Calculated properties

crystal	space group	case	functional	Monte Carlo electron mobility along the field [cm² V⁻¹ s⁻¹]
orthorhombic Al1 As2 Ga2 Li1 Te2	Pmc21	bands: hse06, direction: fastest, kelvin: 300, field: 100, length: 50	ensemble Monte Carlo (on r2SCAN's valleys corrected by HSE06)	1400